DFT results

compound  space group  method  remark  result  measured
CuPt2F12  P-1  r2SCAN+U+rVV10  -  density of electronic states at εF 0.49 per eV per atom  -
Ba5O6Y (10-1) surface  C2/m, No. 12  DFT-r2SCAN  -  E_vac − EF 2.51 eV  -
As3Ca2Sn2  C2/m, No. 12  r2SCAN+rVV10  -  cell volume per atom 27.1 Å³ per atom  -
fluorite europium(II) fluoride  -  HSEsol  -  zone-center TO phonon frequency 192 1/cm  zone-centre TO phonon = 194 cm⁻¹ (fluorite, 298 K)
D019 trititanium aluminide  -  DFT-r2SCAN  without LO-TO splitting  highest phonon wavenumber at q = 0 (without LO–TO splitting) 319 1/cm  -
Mo2RhPd  P4/mmm  DFT-r2SCAN  -  11 component of the elastic stiffness tensor in Voigt notation 543 GPa; 12 component of the elastic stiffness tensor in Voigt notation 73.2 GPa; 13 component of the elastic stiffness tensor in Voigt notation 189 GPa; 33 component of the elastic stiffness tensor in Voigt notation 411 GPa; 44 component of the elastic stiffness tensor in Voigt notation 160 GPa; 66 component of the elastic stiffness tensor in Voigt notation 57.4 GPa  -
CdCu2SSe3Si  Cm, No. 8  DFT-r2SCAN  -  CB effective mass me* at 12° from the a* direction 0.15 m₀; me* along b 0.15 m₀; electron effective mass in a direction tilted 12 degrees from the c axis 0.16 m₀  -
Se4SnZn2  I-42m, No. 121  r2SCAN+rVV10  -  rms thermal displacement of Zn atoms parallel to c at 298 K 0.118 Å; Zn RMS displacement ⊥ c at 298 K 0.116 Å; rms thermal displacement of Sn atoms parallel to c at 298 K 0.092 Å; Sn RMS displacement ⊥ c at 298 K 0.108 Å; rms thermal displacement of Se atoms parallel to c at 298 K 0.107 Å; Se RMS displacement ⊥ c at 298 K 0.105 Å  -